rev-vdW-DF2 gives Sn3WSe8 (space group R-3m) a volume of the unit cell (hexagonal axes, Z = 3) of 930.5 Å³ and a volume per atom of 25.85 Å³.